Calculated properties

- ScV₆Sn₆ in P6/mmm: DFT-r2SCAN d_NN(V–V) 2.72 Å, first-neighbor distance r(V–Sn) 2.77 Å, first-neighbor distance r(Sc–Sn) 2.94 Å
- Ba₃Pd₇Ag₂ in R3̄m: DFT-r2SCAN first-neighbor distance r(Pd–Ag) 2.77 Å, d_NN(Pd–Pd) 2.80 Å, first-neighbor distance r(Ba–Pd) 3.21 Å, first-neighbor distance r(Ba–Ag) 3.27 Å
- UNpO5 in C2/c: r2SCAN+U first-neighbor distance r(U–O) 1.91 Å, first-neighbor distance r(Np–O) 2.01 Å
- ErCo₃P₂ in Pmmn: DFT-r2SCAN first-neighbor distance r(Co–P) 2.15 Å, first-neighbor distance r(Er–P) 2.77 Å
- Tl₃AgTe₂Se₆ in C2/m: r2SCAN+rVV10 first-neighbor distance r(Te–Se) 2.79 Å, first-neighbor distance r(Ag–Se) 2.80 Å, first-neighbor distance r(Tl–Se) 3.15 Å
- Sr₂RhNbO₆ in R3̄: DFT-r2SCAN first-neighbor distance r(Nb–O) 1.98 Å, first-neighbor distance r(Rh–O) 2.02 Å, first-neighbor distance r(Sr–O) 2.57 Å
- YZr₆Sn₄ in R3̄m: DFT-r2SCAN first-neighbor distance r(Y–Sn) 2.97 Å, d_NN(Zr–Zr) 3.05 Å, first-neighbor distance r(Zr–Sn) 3.06 Å
- Rh₅Al₆ in Immm: DFT-r2SCAN first-neighbor distance r(Rh–Al) 2.54 Å
- CeCoSiH in P4/nmm: DFT-r2SCAN first-neighbor distance r(Co–Si) 2.26 Å, first-neighbor distance r(Ce–H) 2.38 Å
- PuCl3 in P63/m: DFT-r2SCAN first-neighbor distance r(Pu–Cl) 2.90 Å
- ZrCo4As2 in P42/mnm: DFT-r2SCAN first-neighbor distance r(Co–As) 2.34 Å, first-neighbor distance r(Zr–As) 2.84 Å
- Rb2TlGaBr4 in P2/m: r2SCAN+rVV10 first-neighbor distance r(Ga–Br) 3.20 Å, first-neighbor distance r(Tl–Br) 3.29 Å, first-neighbor distance r(Rb–Br) 3.35 Å
- SbAs₂Se₆ in C2/c: r2SCAN+rVV10 d_NN(Se–Se) 2.35 Å, first-neighbor distance r(As–Se) 2.40 Å, first-neighbor distance r(Sb–Se) 2.73 Å
- Sr₅Ca₆ in Immm: DFT-r2SCAN d_NN(Ca–Ca) 3.73 Å, first-neighbor distance r(Sr–Ca) 3.76 Å
- Mn2Ti3Sb(PO4)6 in R3: r2SCAN+U first-neighbor distance r(P–O) 1.51 Å, first-neighbor distance r(Ti–O) 1.87 Å, first-neighbor distance r(Mn–O) 2.17 Å, first-neighbor distance r(Sb–O) 2.22 Å
- CuSc₂(P₂O₇)₂ in P2₁/c: DFT-r2SCAN first-neighbor distance r(P–O) 1.50 Å, first-neighbor distance r(Cu–O) 1.92 Å, first-neighbor distance r(Sc–O) 2.02 Å
- Sr₂Ag₃Sn in Pmc2₁: DFT-r2SCAN first-neighbor distance r(Ag–Sn) 2.79 Å, d_NN(Ag–Ag) 2.84 Å, first-neighbor distance r(Sr–Ag) 3.33 Å
- V₃Cr₂Fe in P4/mmm: DFT-r2SCAN first-neighbor distance r(V–Cr) 2.53 Å, first-neighbor distance r(V–Fe) 2.54 Å
- CaMg₆In₂ in P4/mmm: DFT-r2SCAN d_NN(In–In) 2.80 Å, first-neighbor distance r(Mg–In) 2.91 Å, d_NN(Mg–Mg) 3.18 Å, first-neighbor distance r(Ca–In) 3.50 Å
- K4Ni(N3)6·2H2O in P-1: DFT-r2SCAN first-neighbor distance r(O–H) 0.97 Å, d_NN(N–N) 1.16 Å, first-neighbor distance r(Ni–N) 2.09 Å, first-neighbor distance r(K–N) 2.71 Å, first-neighbor distance r(K–O) 2.77 Å
- NaSrFe₂Cl₈ in C2/m: r2SCAN+U+rVV10 first-neighbor distance r(Fe–Cl) 2.20 Å, first-neighbor distance r(Na–Cl) 2.72 Å, first-neighbor distance r(Sr–Cl) 2.90 Å
- FrMn₂O₄ in P1̄: r2SCAN+U first-neighbor distance r(Mn–O) 1.87 Å, first-neighbor distance r(Fr–O) 3.03 Å
- Sr4Zn3Sb8 in I-42m: r2SCAN+rVV10 first-neighbor distance r(Zn–Sb) 2.69 Å, d_NN(Sb–Sb) 3.08 Å, first-neighbor distance r(Sr–Sb) 3.34 Å
- Rb₂NaUCl₆ in P2₁/c: r2SCAN+U first-neighbor distance r(U–Cl) 2.76 Å, first-neighbor distance r(Na–Cl) 2.77 Å, first-neighbor distance r(Rb–Cl) 3.31 Å
- Li2Sn(OH)6·2H2O in P21/c: DFT-r2SCAN first-neighbor distance r(O–H) 0.96 Å, first-neighbor distance r(Li–O) 1.92 Å, first-neighbor distance r(Sn–O) 2.06 Å
- TlNiAsO₄ in R3̄: r2SCAN+U first-neighbor distance r(As–O) 1.67 Å, first-neighbor distance r(Ni–O) 2.06 Å, first-neighbor distance r(Tl–O) 2.89 Å
- RhPdAs in F4̄3m: DFT-r2SCAN first-neighbor distance r(Pd–As) 2.50 Å, first-neighbor distance r(Rh–As) 2.50 Å
- BaCu₁₂Si₆ in R3̄m: DFT-r2SCAN first-neighbor distance r(Cu–Si) 2.33 Å, first-neighbor distance r(Ba–Cu) 3.34 Å
- Y₄GaGeTe₂ in P2/m: r2SCAN+rVV10 first-neighbor distance r(Y–Ge) 2.90 Å, first-neighbor distance r(Y–Ga) 2.92 Å, first-neighbor distance r(Y–Te) 3.10 Å
- La₂Bi₂Ti₃O₁₂ in Fmm2: DFT-r2SCAN first-neighbor distance r(Ti–O) 1.77 Å, first-neighbor distance r(Bi–O) 2.19 Å, first-neighbor distance r(La–O) 2.52 Å
- Pd3Bi2 in Ibam: DFT-r2SCAN d_NN(Pd–Pd) 2.72 Å, first-neighbor distance r(Pd–Bi) 2.74 Å
- Mg₂Ga₄Sn in P1̄: DFT-r2SCAN d_NN(Ga–Ga) 2.57 Å, first-neighbor distance r(Mg–Ga) 2.81 Å, first-neighbor distance r(Ga–Sn) 2.85 Å